DFT results

At the r2SCAN level, ScCuAl4 (space group P4/mmm) shows a unit cell volume of 188.9 Å³ and a number of formula units Z of 2.

According to r²SCAN+U, elpasolite Cs2KCrF6 has a unit cell volume of 727.6 Å³ and a number of formula units Z of 4.

According to revPBE+D3, Ba4B11O20F (space group Cmc21) has a unit cell volume (144 atoms) of 1776 Å³ and a volume per atom of 12.33 Å³.

According to PBEsol, YScInN3 (space group Cmcm, #63) has a unit cell volume (Z = 4) of 305.9 Å³ and a volume per atom of 12.74 Å³.

According to PBEsol, CaSc4Ni5 (space group P4/mmm, #123) has a unit cell volume (Z = 1) of 159.5 Å³.

According to r2SCAN, Ag2ZnSbS4 (space group I-4) has a unit cell volume (16 atoms) of 378.6 Å³.

At the PBEsol level, Rb3ErV2O8 (space group P-3m1, #164) (remark: not the ground state) shows a unit cell volume (Z = 1) of 239.0 Å³ and a volume per atom of 17.07 Å³.

According to HSE06, Al4CN2Se (space group I-42m) has a unit cell volume of 209.3 Å³, a number of formula units Z of 2 and a volume per atom of 13.08 Å³.

According to MACE-MPA-0+D3(BJ) (machine-learned potential), Hg3Zn3OTe5 (space group P3m1, #156) has a unit cell volume of 351.1 Å³, a number of formula units Z of 1 and a volume per atom of 29.26 Å³.

According to r2SCAN, LiTaSiO5 (space group P21/c, #14) has a unit cell volume of 382.1 Å³, a number of formula units Z of 4 and a volume per atom of 11.94 Å³.

At the r2SCAN level, Cu2MoO6 (space group C2/c) shows a unit cell volume (36 atoms) of 492.1 Å³.

At the r²SCAN+rVV10 level, Ga2Al2Si11C11O6 (space group P3m1, #156) shows a unit cell volume of 329.6 Å³ and a number of atoms in the cell of 32.